First-principles data

Compound & Symmetry & System & Functional & RPBE equilibrium volume [A^3/atom] & ΔEf (RPBE) [eV per atom] \\
\hline
Ti2C (dititanium carbide) & P-3m1 & compare: mixture & RPBE & 13.66 & -0.584 \\